Formula, Space group, Case, Method, Remark, Result
"I-42d CdSnAs2(100) on F-43m InAs(100), fit 3", -, -, r2SCAN+rVV10, -, distance between the closest film and substrate atoms 2.58 Å
Ta₇Cr₆, R3̄m, -, r²SCAN, -, d ln M/d ln V 18.6; bulk modulus (K) 182 GPa
Rb₂NiAs₂, Cmcm, -, r2SCAN+rVV10, -, formation enthalpy -0.5 eV/atom
HfPt₂S₂Se₄, C2/m, "two-dimensional (2D) nanosheet, 1 layer", r2SCAN+D3(BJ), -, cleavage energy Ecl 0.4 J m-2
MgAlIn₂, I4̄m2, +3% biaxial strain in the (001) plane, HSE06, without LO-TO splitting, top zone-centre optical mode 186 cm⁻¹
Pd4InSn12, Im-3, -, r²SCAN, -, Vzz(Pd) 1.29 ×10²¹ V/m²; η of the EFG at Pd 0.00; Pd NQCC (absolute value) 20.6 MHz; highest Pd NQR frequency 6.18 MHz; Vzz(In) 0.00 ×10²¹ V/m²; Vzz(Sn) -10.4 ×10²¹ V/m²
Ti₂MoFe₆, P3̄m1, -, r²SCAN, -, compression modulus 158 GPa
Er₅Si₃ on a silicon(111) substrate, -, -, r²SCAN, -, interfacial energy per unit area (γ_int) 0.70 J m-2